Computed values

Calculations on orthorhombic Zr4Ti2BSb2 in Amm2 with DFT (r2SCAN) yield a unit cell volume (18 atoms) of 348.2 Å³.
Calculations on trigonal Pt2HfO6 in P-31m with r2SCAN+rVV10 yield a unit cell volume (9 atoms) of 101.4 Å³.